DFT results

compound & space group & method & remark & total spin moment [μB/formula unit] \\
\hline
CrTiS$_2$ & No. 194 & r2SCAN & - & 0.00 \\
Cd$_{15}$SnGe$_8$Si$_8$P$_{32}$ & No. 81 & r2SCANh & - & 0.00 \\
MnNiCl4 & P4/nbm & PBEsol & another spin order may be lower & 3.0 \\
LaMn3Sc4O12 & Im-3 & r2SCAN+U & - & 0.00 \\
YPd$_2$P$_2$ & No. 139 & r2SCAN & - & 0.00 \\
Zr$_5$Al$_3$C$_7$ & No. 156 & r2SCAN & - & 0.00 \\
rhombohedral FeF3 & R-3c & WC & - & 0.00 \\
Sc3CBi & Cmmm & r2SCAN & - & 0.23 \\